Computed values

[HSE06] Al4TiY (F-43m): cell volume (Z = 4) = 432.5 Å³